Calculations on Sn2TeS (Pmn21) with r2SCAN yield a cell volume V of 238.7 Å³ and a number of formula units Z of 2.

Calculations on Ca3Mg2Cu2As4 (P-3m1) with r²SCAN+rVV10 yield a volume of the unit cell of 231.2 Å³ and a number of formula units Z of 1.

With r²SCAN+rVV10, we obtain for CsAs2Te4 (P1) a volume of the conventional unit cell (14 atoms) of 525.0 Å³.

With r2SCAN, we obtain for La3Hf2ScGa6 (Cmmm) a unit cell volume of 531.9 Å³ and a number of formula units Z of 2.